r2SCAN+U predicts that Li4Ni3O3F4 in I4/mmm has a magnetic moment of 0.0 Bohr magnetons per atom.
r2SCAN gives TiRu in Pnma a DOS within ~0.2 eV of EF of 0.663 states/eV per atom.
HSE06 gives a zinc-on-silver antisite (Zn_Ag) in tetragonal AgAlSe₄Zn₂ in #121 a (+/0) level relative to the valence band maximum of 2.19 eV and a (+/0) level's depth below the conduction band minimum of 0.03 eV.
r2SCAN+rVV10 gives monoclinic C₆H₈N₂O₂ in #14 an elastic constant C44 of 15.6 GPa, an elastic constant C55 of 13.5 GPa, an elastic constant C66 of 8.5 GPa, an elastic constant C15 of 2.4 GPa, an elastic constant C25 of 1.7 GPa and an elastic constant C35 of 7.9 GPa.
r2SCAN with spin–orbit coupling gives mobile holes (h⁺) in tetragonal BCu₂InSe₄ in #82 (remark: The undoped crystal's own electrons and holes change the coefficient by 10 μV/K or more up to 10¹⁸ per cm³ at 900 K, and the second set's often at heavier doping and lower temperature too. Those values hang on the gap, and on giving electrons and holes the same relaxation time. r2SCAN usually makes a gap too narrow. HSE06 gives these bands a gap of 1.63 eV) a Seebeck coefficient S at T = 600 K and doping concentration 1e+18 cm⁻³ of 728 μV/K, a Seebeck coefficient S at T = 600 K and doping concentration 1e+19 cm⁻³ of 531 μV/K, a Seebeck coefficient S at T = 600 K and doping concentration 1e+20 cm⁻³ of 336 μV/K and a Seebeck coefficient S at T = 600 K and doping concentration 1e+21 cm⁻³ of 162 μV/K.
r2SCAN predicts that tetragonal GeNi₄Sn₃Sr₂ in #115 has a colour parameter L* of 76, an a* (CIELAB colour) of 5, a CIELAB b* of 11 and a chroma in the CIE L*a*b* colour space of 12.
r2SCAN predicts that orthorhombic AlPtScSi in #36 has a Drude plasma energy ħΩ_p of 3.78 eV, a root mean square (RMS) electron velocity on the Fermi surface of 6.03 ×10⁵ m/s, an electrical resistivity times electron MFP of 22.4 ×10⁻¹⁶ Ω m², a min. plasma freq. of 3.58 eV, a highest plasma frequency ωp in any direction of 3.91 eV and a ρλ along the most favorable axis of 20.3 ×10⁻¹⁶ Ω m².
r2SCAN predicts that orthorhombic AlCoRuSi in #47 has an imaginary part of the dielectric constant due to interband transitions at 3 eV of 14 and an imaginary part of the dielectric constant due to interband transitions at 5 eV of 6.4.
r2SCAN+rVV10 predicts that monolayer MoSeTe stacked on monolayer WSeS has an Eb of 17.68 meV/Å^2, an interface spacing of 3.658 Å and an interface dipole Δ of -0.107 eV.
r2SCAN predicts that tetragonal CdCsLiSe₂ in #119 has a V/N of 29 Å³/atom.
r2SCAN with spin–orbit coupling gives mobile holes (h⁺) in tetragonal strontium magnesium molybdenum oxide in #87 a Seebeck coefficient S at T = 900 K and doping concentration 1e+18 cm⁻³ of 849 μV/K, a Seebeck coefficient S at T = 900 K and doping concentration 1e+19 cm⁻³ of 650 μV/K, a Seebeck coefficient S at T = 900 K and doping concentration 1e+20 cm⁻³ of 452 μV/K and a Seebeck coefficient S at T = 900 K and doping concentration 1e+21 cm⁻³ of 255 μV/K.
r2SCAN+rVV10 predicts that monoclinic Er₂K₃LaSe₆ in #12 has an average Bader volume per K atom of 21.4 Å³, an average Bader volume per La atom of 21.8 Å³, an average Bader volume per Er atom of 15.9 Å³ and an average Bader volume per Se atom of 38.8 Å³.
r2SCAN predicts that orthorhombic Au₂In₉Sr₃ in #71 has a V/N of 26 Å³/atom.
r2SCAN+rVV10 predicts that ZrTe₂(0001) [P3̄m1]/BaPd(010) [Cmcm] has an interfacial work of separation of 0.97 J m-2, a shortest film–substrate distance of 3.28 Å and a contact potential difference Φ(ZrTe₂) − Φ(BaPd) of 2.86 eV.
r2SCAN gives cubic AgGa₁₂Y₄ in #229 an Y 4d electron count per atom (filled states) of 2.3, a band center ε_4d − EF of occupied Y states of -2.76 eV, an Ag 4d electron count per atom (filled states) of 9.6, a band center ε_4d − EF of occupied Ag states of -5.89 eV, a Ga 4s electron count per atom (filled states) of 1.1 and a band center ε_4s − EF of occupied Ga states of -6.46 eV.
PBEsol+DMFT at 600 K with a fixed double counting gives tetragonal Cu₇MnTi₈ in #99 (double counting: fixed, bands: pbesol, kelvin: 600) a share of the density of states projected onto magnetic ions at the poorer gap edge in dynamical mean-field theory (0 if there is no gap or a wide band sets it) of 0.00 %.